Ta3WRu2 in Imma by DFT-r2SCAN -> PDOS(EF) of tantalum 5d orbitals per eV per atom of Ta 0.53, PDOS(EF) of tungsten 5d orbitals per eV per atom of W 0.20, PDOS(EF) of ruthenium 4d orbitals per eV per atom of Ru 0.62